DFT results

BaYZn2 (P4/mmm) / r2SCAN / cell volume per atom: 27.4 A^3/atom